Simulation summary

At the r2SCAN+rVV10 level, monoclinic BaSrNi (C2/m) shows a plasma frequency of 1.13 eV, a rms Fermi velocity of 1.68 ×10⁵ m/s, a resistivity times mean free path of 74.8 ×10⁻¹⁶ Ω m², a lowest plasma frequency of 0.94 eV, a highest plasma frequency of 1.30 eV and a resistivity times mean free path along best axis of 63.8 ×10⁻¹⁶ Ω m².
At the DFT (r2SCAN) level, Ca8Ir2Au (Cm) shows a plasma frequency of 2.00 eV, a rms Fermi velocity of 3.20 ×10⁵ m/s, a resistivity times mean free path of 41.5 ×10⁻¹⁶ Ω m², a lowest plasma frequency of 1.77 eV, a highest plasma frequency of 2.32 eV and a resistivity times mean free path along best axis of 31.3 ×10⁻¹⁶ Ω m².
At the DFT (r2SCAN) level, monoclinic Ca2Pt2AlSn3 (Cm) shows a plasma frequency of 3.85 eV, a rms Fermi velocity of 6.75 ×10⁵ m/s, a resistivity times mean free path of 24.4 ×10⁻¹⁶ Ω m², a lowest plasma frequency of 3.50 eV, a highest plasma frequency of 4.19 eV and a resistivity times mean free path along best axis of 21.4 ×10⁻¹⁶ Ω m².
According to r2SCAN+U, KV2(P2O7)2 (P-1) has a plasma frequency of 0.43 eV, a rms Fermi velocity of 0.96 ×10⁵ m/s, a resistivity times mean free path of 283 ×10⁻¹⁶ Ω m², a lowest plasma frequency of 0.10 eV, a highest plasma frequency of 0.67 eV and a resistivity times mean free path along best axis of 123 ×10⁻¹⁶ Ω m².
According to DFT (r2SCAN), orthorhombic Zr3GeB (Cmcm) has a plasma frequency of 3.01 eV, a rms Fermi velocity of 3.20 ×10⁵ m/s, a resistivity times mean free path of 19.5 ×10⁻¹⁶ Ω m², a lowest plasma frequency of 2.33 eV, a highest plasma frequency of 3.91 eV and a resistivity times mean free path along best axis of 11.9 ×10⁻¹⁶ Ω m².
According to DFT (r2SCAN), rhombohedral Mg4Rh2PdAu (R-3m) has a plasma frequency of 5.26 eV, a rms Fermi velocity of 9.75 ×10⁵ m/s, a resistivity times mean free path of 18.3 ×10⁻¹⁶ Ω m², a lowest plasma frequency of 5.23 eV, a highest plasma frequency of 5.28 eV and a resistivity times mean free path along best axis of 18.1 ×10⁻¹⁶ Ω m².
According to r2SCAN+U, trigonal NiMnSbO6 (P-31c) has a plasma frequency of 1.37 eV, a rms Fermi velocity of 1.36 ×10⁵ m/s, a resistivity times mean free path of 37.7 ×10⁻¹⁶ Ω m², a lowest plasma frequency of 1.25 eV, a highest plasma frequency of 1.59 eV and a resistivity times mean free path along best axis of 30.0 ×10⁻¹⁶ Ω m².
According to DFT (r2SCAN), tetragonal Sc3MgIn4 (I4/mmm) has a plasma frequency of 4.03 eV, a rms Fermi velocity of 5.32 ×10⁵ m/s, a resistivity times mean free path of 17.8 ×10⁻¹⁶ Ω m², a lowest plasma frequency of 3.61 eV, a highest plasma frequency of 4.22 eV and a resistivity times mean free path along best axis of 16.0 ×10⁻¹⁶ Ω m².
At the DFT (r2SCAN) level, monoclinic Ga3Al7 (C2/m) shows a plasma frequency of 11.00 eV, a rms Fermi velocity of 14.3 ×10⁵ m/s, a resistivity times mean free path of 6.11 ×10⁻¹⁶ Ω m², a lowest plasma frequency of 10.65 eV, a highest plasma frequency of 11.22 eV and a resistivity times mean free path along best axis of 5.89 ×10⁻¹⁶ Ω m².
At the DFT (r2SCAN) level, cubic perovskite BaRuO3 (Pm-3m) shows a plasma frequency of 4.22 eV, a rms Fermi velocity of 6.00 ×10⁵ m/s, a resistivity times mean free path of 16.7 ×10⁻¹⁶ Ω m² and a spin polarisation of current of -38 %.
According to DFT (r2SCAN), hexagonal AgAu3Zn5 (P63/mcm) has a plasma frequency of 6.33 eV, a rms Fermi velocity of 11.5 ×10⁵ m/s, a resistivity times mean free path of 15.0 ×10⁻¹⁶ Ω m², a lowest plasma frequency of 6.31 eV, a highest plasma frequency of 6.37 eV and a resistivity times mean free path along best axis of 14.2 ×10⁻¹⁶ Ω m².
According to DFT (r2SCAN), tetragonal Hf2Au3 (I4/mmm) has a plasma frequency of 3.35 eV, a rms Fermi velocity of 3.51 ×10⁵ m/s, a resistivity times mean free path of 17.3 ×10⁻¹⁶ Ω m², a lowest plasma frequency of 2.04 eV, a highest plasma frequency of 3.84 eV and a resistivity times mean free path along best axis of 13.5 ×10⁻¹⁶ Ω m².
According to DFT (r2SCAN), La4In3Sn (I4/mmm) has a plasma frequency of 3.18 eV, a rms Fermi velocity of 5.30 ×10⁵ m/s, a resistivity times mean free path of 29.4 ×10⁻¹⁶ Ω m², a lowest plasma frequency of 3.14 eV, a highest plasma frequency of 3.20 eV and a resistivity times mean free path along best axis of 28.7 ×10⁻¹⁶ Ω m².
At the DFT (r2SCAN) level, orthorhombic IrZn6 (Cmmm) shows a plasma frequency of 5.27 eV, a rms Fermi velocity of 7.33 ×10⁵ m/s, a resistivity times mean free path of 14.0 ×10⁻¹⁶ Ω m², a lowest plasma frequency of 4.32 eV, a highest plasma frequency of 6.05 eV and a resistivity times mean free path along best axis of 11.4 ×10⁻¹⁶ Ω m².
According to DFT (r2SCAN), Cs3Ag2LaF9 (P-3m1) has a plasma frequency of 0.55 eV, a rms Fermi velocity of 1.04 ×10⁵ m/s, a resistivity times mean free path of 192 ×10⁻¹⁶ Ω m², a lowest plasma frequency of 0.38 eV, a highest plasma frequency of 0.62 eV and a resistivity times mean free path along best axis of 163 ×10⁻¹⁶ Ω m².
According to DFT (r2SCAN), rhombohedral Zr2GaC (R-3m) has a plasma frequency of 4.19 eV, a rms Fermi velocity of 6.09 ×10⁵ m/s, a resistivity times mean free path of 17.3 ×10⁻¹⁶ Ω m², a lowest plasma frequency of 2.75 eV, a highest plasma frequency of 4.74 eV and a resistivity times mean free path along best axis of 13.6 ×10⁻¹⁶ Ω m².